Computed values

| compound | symmetry | method | result |
|---|---|---|---|
| Ag2Ga2Se3Te | R3m, no. 160 | r²SCAN+D3(BJ) | volume of the unit cell (hexagonal axes) 637.3 Å³; number of atoms in the cell 24 |
| WVSi4 | P4/nmm | r²SCAN | volume of the unit cell (12 atoms) 156.1 Å³; volume per atom 13.01 Å³ |
| NaNCO | R3m, no. 160 | r²SCAN | volume of the unit cell (hexagonal axes, Z = 3) 165.5 Å³; volume per atom 13.79 Å³ |
| Pd2InSn | Pmmm, no. 47 | PET-MAD-S 1.6 (machine-learned potential) | volume of the unit cell 295.9 Å³; number of atoms in the cell 16 |
| Rb3MgNi2F9 | P-3m1, no. 164 | r²SCAN+U | volume of the unit cell 202.3 Å³; number of atoms in the cell 15 |
| NiAu26HgTl14As4P24 | Pm | r²SCAN | volume of the unit cell (70 atoms) 1520 Å³ |
| Y3Cu4Al2 | C2/m, no. 12 | r²SCAN | volume of the unit cell (18 atoms) 342.5 Å³ |
| WReO6 | P4/mmm | GGA-PBE | volume of the unit cell 109.8 Å³; number of atoms in the cell 8 |
| Pd2Pt2GeSi3 | Pm, no. 6 | PET-MAD-S 1.6 (machine-learned potential) | volume of the unit cell 122.0 Å³; number of formula units Z 1 |
| cubic TiC | - | optB88-vdW | volume of the unit cell (Z = 4) 81.46 Å³ |
| AlBP2 | P-4m2 | r²SCAN+D3(BJ) | volume of the unit cell (4 atoms) 62.56 Å³ |
| K3Na3VCl8 | R-3m | r²SCAN+U+rVV10 | volume of the unit cell (hexagonal axes, 45 atoms) 1186 Å³ |